Computed values

PbAl₂S₄ [Cccm, no. 66]
functional: DFT (r2SCAN)
highest lattice vibrational frequency: 519 cm⁻¹
average phonon frequency: 239 cm⁻¹
Debye temperature from the mean phonon frequency: 458 K
maximum phonon gap: 19 cm⁻¹
zero-point energy: 44.4 meV per atom
mass-specific isochoric heat capacity at 298 K: 0.390 J/(g K)

RbNaFe2Cl8 [C2/m]
functional: hybrid DFT (HSE06)
maximum magnitude of the atomic-sphere moment μ(Fe): 3.94 Bohr magnetons
maximum magnitude of the atomic-sphere moment μ(Cl): 0.15 Bohr magnetons

V₃Mn₂Ru [P4/mmm, no. 123]
functional: DFT (r2SCAN)
ε′(633 nm): 4.2
imaginary dielectric function ε2(633 nm): 25

Dy3Ni19B10 [C2/m]
functional: DFT (r2SCAN)
plasma frequency ωp: 2.05 eV
rms electron group velocity at EF: 1.77 ×10⁵ m/s
product of resistivity and mean free path: 22.6 ×10⁻¹⁶ Ω m²
minimum unscreened plasma frequency: 1.86 eV
max. plasma freq.: 2.18 eV
best-axis ρλ: 20.2 ×10⁻¹⁶ Ω m²

A-site-ordered perovskite YCu₃Mn₄O₁₂
functional: r2SCAN+U
K0: 222 GPa

NaZnHf₂F₁₁ [C2/m, no. 12]
functional: DFT (r2SCAN)
modulus of hydrostatic compression: 78.6 GPa

Cs₄CaMg₃F₁₂ [R3̄m, no. 166], mobile holes (h⁺)
functional: HSE06+SOC
remark: The holes are so heavy that they may hop rather than move in bands, which the calculation assumes
thermoelectric power (TEP) at 900 K with doping of 1e+18 per cubic centimetre: 880 μV K⁻¹
thermoelectric power (TEP) at 900 K with doping of 1e+19 per cubic centimetre: 682 μV K⁻¹
thermoelectric power (TEP) at 900 K with doping of 1e+20 per cubic centimetre: 483 μV K⁻¹
thermoelectric power (TEP) at 900 K with doping of 1e+21 per cubic centimetre: 285 μV K⁻¹

Cs₅Ce₂Cl₁₂ [C2/m, no. 12]
functional: r2SCAN+U
magnetisation μ0M: 0.017 T
spin polarisation at the Fermi level: 100 %

LaYSbSe [P2/m, no. 10]
functional: AM05
remark: doubtful: it includes the strain energy of another functional's geometry
ΔH_mix relative to La₂SbSe (R3̄m) and Y₂SbSe (R3̄m): 33.14 meV per atom

Y₂Pt₃CuAl₂ [P3m1, no. 156]
functional: DFT-PBEsol
K0: 127 GPa

Ga₂GeTe [I4̄2d, no. 122], tellurium-on-germanium antisite, growth conditions most conducive to defect formation
functional: r2SCAN+rVV10 with HSE06 band edges
remark: further charges may be stable
defect formation energy at the valence band maximum (q = +2): 0.19 eV
defect formation energy at the valence band maximum (q = +1): 1.31 eV
defect formation energy at the valence band maximum (q = 0): 2.44 eV

KTl3(CO3)4 [R32]
functional: DFT (r2SCAN)
Fermi-level density of states: 0.22 per eV per atom

Sc₄AuIn₃ [P4/mmm, no. 123]
functional: DFT (r2SCAN)
elastic shear modulus: 31.4 GPa
Young's modulus E: 83.0 GPa
Poisson's ratio: 0.32
density ρ: 6.91 g/cc
modulus of hydrostatic compression: 76.3 GPa
elastic anisotropy (universal index): 3.7

BaPuTiO₆ [P3̄1c, no. 163]
functional: r2SCAN+U
Pu-projected spin moment magnitude from a calculation with spin-orbit coupling: 1.95 Bohr magnetons
total spin moment (SOC included): 1.91 μB per formula unit

CaMg2I6 [C2/m]
functional: r2SCAN+rVV10
electron effective mass parallel to the layers: 0.80 m_0
m*_DOS (electrons): 3.0 m_0
Nc at 300 K: 1.3e+20 cm^-3
energy separation to the next conduction band: 0.13 eV
hole mass: 1.1 m_0
mh* (∥ layers): 2.5 m_0

Fe7InN2 [Fm-3m], -0.75% biaxial strain in the (001) plane
functional: hybrid DFT (HSE06)
total magnetic moment per atom: 1.81 Bohr magnetons per atom

LaAgGaIn [F4̄3m, no. 216]
functional: DFT-PBEsol
formation energy per atom: -0.42 eV atom⁻¹

Pd₂AgSn₈ [C2/m, no. 12]
functional: DFT (r2SCAN)
average Bader volume of Pd: 20.6 Å³
average Bader volume of Ag: 23.3 Å³
average Bader volume of Sn: 25.5 Å³

a-Al₂O₃ with an YZr overlayer
functional: r2SCAN with HSE06 band edges
remark: a learned potential made the glass; doubtful
p-SBH: 5.068 eV

Sr₁₀Al₂ClF₂₅ [Fd3̄m, no. 227]
functional: DFT (r2SCAN)
E above hull: 0.0 meV per atom
cohesive energy (E_coh): 5.40 eV atom⁻¹
density ρ: 4.35 g/cc

Cu₂GaS₃ [Cc, no. 9]
functional: DFT (r2SCAN)
elastic shear modulus: 31.8 GPa
Young's modulus E: 85.0 GPa
Poisson's ratio: 0.34
density ρ: 4.46 g/cc
modulus of hydrostatic compression: 86.1 GPa
elastic anisotropy (universal index): 1.0

BaCaPt2Sn4 [Amm2]
functional: DFT (r2SCAN)
elastic constant C11: 96.7 GPa
elastic constant C12: 72.2 GPa
elastic constant C13: 36.4 GPa
elastic constant C22: 125 GPa
elastic constant C23: 41.7 GPa
elastic constant C33: 64.5 GPa

spinel nickel germanate, temperature: 300, grain: 20, mass of: Ge, mass: 28.1
functional: Boltzmann equation in r2SCAN+U, with Ge's mass set to 28.1
remark: without scattering by spins
b-axis κL at 300 K (r2SCAN+U, phonon BTE, one element's mass altered): 33.82 W/(m K)
phonon thermal conductivity in the c direction at 300 K from the BTE with r2SCAN+U force constants and an artificial mass for one element: 33.82 W/(m K)
orientation-averaged lattice thermal conductivity κ_lat with boundary scattering in 20 nm grains and a modified mass for one element (r²SCAN+U, BTE, T = 300 K): 6.94 W/(m K)

Ti₄Ru₅Zn [P4/mmm, no. 123]
functional: DFT (r2SCAN)
plasma energy ħω_p: 4.7 eV
root-mean-square Fermi velocity: 0.53 ×10⁶ m/s
ω_log: 19 meV
α²F(ω)/ω-weighted RMS phonon energy: 22 meV
electron-phonon coupling constant λ times mean square phonon energy: 140 meV²
median phonon energy weighted by α²F(ω)/ω: 19 meV